Calculated properties

Q: What does DFT (r2SCAN) give for Cu2MgAs2 (I4/mmm, No. 139)?
A: The N(EF) is 0.35 per eV per atom.

Q: What does mBEEF give for PtSTe (F-43m)?
A: The volume per atom is 25.0 Å³/atom.

Q: What does DFT (r2SCAN) give for IrScSi2 (Pnma, No. 62)?
A: The ε′(633 nm) is 18 and the imaginary part of the dielectric constant at a wavelength of 633 nm is 16.

Task: estimate the r2SCAN+rVV10 with HSE06 band edges result for hexagonal GaN(0001)A/cubic BP(111)B.
Answer: Ev(GaN) - Ev(BP) -1.55 eV